{"formula": "YTe2", "sg": "P4/nmm", "xc": "r2SCAN+rVV10", "real dielectric function ε1(633 nm)": 5.4, "Im(ε) at 633 nm": 4.2}
{"formula": "Ca2 Cu1 F8 Sr1", "sg": "#2", "xc": "r²SCAN", "hole effective mass along the a axis [m_0]": 5.8, "hole effective mass at 6° from the b axis [m_0]": 49}
{"formula": "Bi2 S1 Se2", "sg": "#166", "xc": "HSE06+SOC", "σa/τ (undoped, 300 K) [×10¹⁸ per Ω m s]": 0.041, "σa/τ (undoped, 600 K) [×10¹⁸ per Ω m s]": 0.44, "σa/τ (undoped, 900 K) [×10¹⁸ per Ω m s]": 1.5, "intrinsic σ/τ along c at 300 K [×10¹⁸ per Ω m s]": 0.017, "intrinsic σ/τ along c at 600 K [×10¹⁸ per Ω m s]": 0.15, "intrinsic σ/τ along c at 900 K [×10¹⁸ per Ω m s]": 0.45}
{"formula": "Ac1 Pt3 Zn2", "sg": "#191", "xc": "r²SCAN", "(ρλ)_max (worst transport axis) [×10⁻¹⁶ Ω m²]": 23.4}
{"formula": "Ba5 Ga6 H2", "sg": "#165", "xc": "r²SCAN", "B0 [GPa]": 30}
{"formula": "Bi2 Li3 Se6 Tm1", "sg": "#12", "xc": "r²SCAN", "Li–Se nearest-neighbor distance [angstrom]": 2.81, "Tm–Se nearest-neighbor distance [angstrom]": 2.84, "Bi–Se nearest-neighbor distance [angstrom]": 2.92}
{"formula": "Si3 Y2", "sg": "#43", "xc": "PET-OMAD-S (machine-learned potential)", "remark": "without LO-TO splitting", "highest-frequency Γ mode without LO–TO splitting [cm⁻¹]": 330}
{"formula": "As1 Ba1 S3", "sg": "#14", "xc": "r2SCAN+rVV10", "mh* (19° from c*) [m_0]": 1.4, "valence-band hole effective mass at an angle of 19° to a [m_0]": 2.4, "mh* along b [m_0]": 4.4}
{"formula": "TaN(10-11) [P-6m2] grown on SnS(100)", "xc": "r2SCAN+rVV10", "remark": "this method failed a lab check: work of separation", "work of separation [J m-2]": 2.37}
{"formula": "K3Sm2ErTe6", "sg": "C2/m", "xc": "r2SCAN+rVV10 shifted to the HSE06 gap", "long-wavelength refractive index": 2.50, "high-frequency dielectric constant": 6.26, "n(589 nm)": 2.81, "birefringence Δn at long wavelengths": 0.180, "optical birefringence at 589 nm": 0.330, "direct absorption onset at α = 1 μm⁻¹ [eV]": 2.79}
{"formula": "Y5In2O", "sg": "Pnma", "xc": "r²SCAN", "Fermi-level density of states [per eV per atom]": 0.51}
{"formula": "a-Si23Sb5Te10S62 (at.%)", "xc": "r2SCAN+rVV10", "remark": "a learned potential made the glass", "harmonic lattice specific heat CV at 100 K [J g⁻¹ K⁻¹]": 0.267, "harmonic lattice specific heat CV at 150 K [J g⁻¹ K⁻¹]": 0.347, "harmonic lattice specific heat CV at 200 K [J g⁻¹ K⁻¹]": 0.403, "harmonic lattice specific heat CV at 250 K [J g⁻¹ K⁻¹]": 0.442, "harmonic lattice specific heat CV at 300 K [J g⁻¹ K⁻¹]": 0.469, "harmonic lattice specific heat CV at 400 K [J g⁻¹ K⁻¹]": 0.500}
{"formula": "Cu1 Ga4 Mg5", "sg": "#123", "xc": "r²SCAN", "real dielectric function ε1(633 nm)": -26, "Im(ε) at 633 nm": 11}
{"formula": "C22H24CoN4O8", "sg": "#2", "xc": "r2SCAN+rVV10", "elastic stiffness constant C11 [GPa]": 24.8, "elastic stiffness constant C12 [GPa]": 15.7, "elastic stiffness constant C13 [GPa]": 12.1, "elastic stiffness constant C22 [GPa]": 65.3, "elastic stiffness constant C23 [GPa]": 18.8, "elastic stiffness constant C33 [GPa]": 43.3}
{"formula": "Ca1 Nb2 O4", "sg": "#57", "xc": "r²SCAN", "static εr": 11.7}
{"formula": "Ir1 La1 Si3", "sg": "#107", "xc": "r²SCAN", "La 5d orbital occupancy per atom": 2.3, "centroid of the occupied La 5d PDOS (EF = 0) [eV]": -3.45, "La 4f orbital occupancy per atom": 0.2, "centroid of the occupied La 4f PDOS (EF = 0) [eV]": -2.02, "Ir 5d orbital occupancy per atom": 8.1, "centroid of the occupied Ir 5d PDOS (EF = 0) [eV]": -3.73}
{"formula": "AlP(110) covered by Ge(110)", "xc": "r2SCAN+rVV10 with HSE06 band edges", "barrier height for holes going from Ge to AlP [eV]": 1.96}
{"formula": "B3 Ca4 La1 O10", "sg": "#8", "case": "Li_Ca defect, Wyck. 4b, frac. coords. 0.13 0.32 0.34", "xc": "HSE", "remark": "further charges may be stable", "acceptor ionization energy (0/-1) [eV]": 0.63, "(0/-1) defect level below the bottom of the conduction band [eV]": 5.43}
{"formula": "amorphous LaAlO3", "case": "Cl on O's site, mean over sites", "xc": "HSE", "remark": "this method failed its lab check; a learned potential made the glass; the carrier often lies away from the defect", "(+1/0) defect level above the top of the valence band [eV]": 4.70, "donor ionization energy (+1/0) [eV]": 0.57, "acceptor ionization energy (0/-1) [eV]": 4.54, "(0/-1) defect level below the bottom of the conduction band [eV]": 0.72, "(+1/-1) defect level above the top of the valence band [eV]": 4.62, "(+1/-1) defect level below the bottom of the conduction band [eV]": 0.65}
{"formula": "In1 Mg1 Ru1", "sg": "#38", "xc": "r2SCAN+D3(BJ)", "volume per atom [Å³ per atom]": 16.7}
{"formula": "Pt1 S1 Sb1", "sg": "#198", "xc": "r²SCAN", "mass per unit volume [g cm⁻³]": 9.51, "crystal binding energy relative to isolated atoms [eV per atom]": 4.17, "Fermi-level density of states [per eV per atom]": 0.42}
{"formula": "Sn1 Te1 U1", "sg": "#129", "xc": "HSE", "computed bandgap energy [eV]": 0.00}
{"formula": "Al3 Ba5 Ga2 Pb1", "sg": "#187", "xc": "r²SCAN", "bare plasma frequency ωpl [eV]": 2.19, "square root of the mean-square Fermi velocity [×10⁵ m/s]": 5.14, "bulk resistivity × electron mean free path [×10⁻¹⁶ Ω m²]": 57.4, "ħω_p,min [eV]": 1.72, "max. plasma freq. [eV]": 2.39, "product of bulk resistivity and mean free path (ρ0λ) along the optimal axis [×10⁻¹⁶ Ω m²]": 50.6}
{"formula": "As1 C1 Fe1 Li2 O7", "sg": "#11", "xc": "r2SCAN+U", "magnetic moment [μ_B/atom]": 0.00}